First-principles data

- KCdAs in P4/nmm, tetragonal: DFT-r2SCAN unit cell volume (Z = 2) 165.5 Å³
- MgPtMoO6 in Pna21: DFT-r2SCAN unit cell volume (36 atoms) 397.8 Å³
- Ta4Cr3 in P6/mmm, hexagonal: BEEF-vdW unit cell volume 109.2 Å³, number of atoms in the cell 7, volume per atom 15.61 Å³
- Co4Al3Fe in Im-3m, cubic: DFT (LDA) unit cell volume (16 atoms) 173.1 Å³, volume per atom 10.82 Å³
- A15 Mo3Si in Pm-3n, cubic: DFT-PBEsol unit cell volume 115.0 Å³, number of atoms in the cell 8, volume per atom 14.37 Å³
- PbS2 in Pnma, orthorhombic: DFT-PBEsol unit cell volume (Z = 4) 312.0 Å³
- Cs3Co2O5 in P21: r2SCAN+U unit cell volume (20 atoms) 403.8 Å³, volume per atom 20.19 Å³
- AgAu4Zn10 in R-3m: DFT-r2SCAN unit cell volume (hexagonal axes, Z = 3) 810.0 Å³
- IrCo5Ni in Cmmm, orthorhombic: DFT-PBEsol unit cell volume 306.9 Å³, number of formula units Z 4
- Al2SiTe in Pna2_1, orthorhombic: r2SCAN+rVV10 unit cell volume 419.5 Å³, number of atoms in the cell 16
- SrGeCl6 in Fm-3m: DFT-HSE06 unit cell volume (Z = 4) 1113 Å³, volume per atom 34.80 Å³
- trirutile ZnTa2O6: DFT-PBEsol unit cell volume 206.5 Å³, number of atoms in the cell 18
- Cu6NbVTe8 in P-42m, tetragonal: r2SCAN+rVV10 unit cell volume 405.4 Å³, number of formula units Z 1, volume per atom 25.34 Å³
- Fe7Pd in Im-3m, cubic: DFT-HSE06 unit cell volume (Z = 2) 203.8 Å³
- monoclinic Ba2BiTaO6: DFT-PBEsol unit cell volume (20 atoms) 313.3 Å³
- AgZnF3 in Pnma, orthorhombic: DFT (LDA) unit cell volume 235.4 Å³, number of formula units Z 4
- LiSc in P4mm, tetragonal: PET-OMat-S (machine-learned potential) unit cell volume (8 atoms) 174.0 Å³, volume per atom 21.75 Å³
- NaBaZrBiO6 in P4/nmm: MACE-MPA-0+D3(BJ) (machine-learned potential) unit cell volume (Z = 2) 297.6 Å³
- TlScS2 in P6_3/mmc, hexagonal: SevenNet-0 (machine-learned potential) unit cell volume 187.6 Å³, number of atoms in the cell 8
- NaNbMoO6 in P1, triclinic: DFT-r2SCAN unit cell volume 232.2 Å³, number of atoms in the cell 18
- rhombohedral GeSe: optB88-vdW unit cell volume (hexagonal axes) 143.1 Å³, number of atoms in the cell 6
- D023 ZrAl3 in I4/mmm: r2SCAN+rVV10 unit cell volume 274.4 Å³, number of formula units Z 4
- La2CuSi in Pmm2: mBEEF unit cell volume (4 atoms) 94.64 Å³
- Li2AlBS4 in P2_1, monoclinic: DFT-PBE unit cell volume 281.3 Å³, number of formula units Z 2